DFT results

* As2CuK4Rb [R-3m]: r2SCAN cell volume (hexagonal axes, Z = 3) 753.4 Å³, volume per atom 31.39 Å³
* Ge5S4Se6 [P3m1]: rev-vdW-DF2 cell volume (15 atoms) 325.3 Å³
* Zr3TcHg2 [P4/mmm]: r2SCAN cell volume (Z = 1) 121.8 Å³
* Ca2TiO4 [P21]: r2SCAN cell volume 220.1 Å³, number of atoms in the cell 14
* wurtzite GaAs [P63mc]: r2SCAN cell volume 90.96 Å³, number of atoms in the cell 4, volume per atom 22.74 Å³
* ordered Cd$_{0.25}$Zn$_{0.75}$Te [No. 25]: LDA cell volume 230.3 Å³, number of atoms in the cell 8
* Sn2SiGe3 [Imm2]: GFN1-xTB (tight binding) cell volume (12 atoms) 316.1 Å³
* C5Th4U [I4/m]: r2SCAN cell volume (Z = 2) 369.2 Å³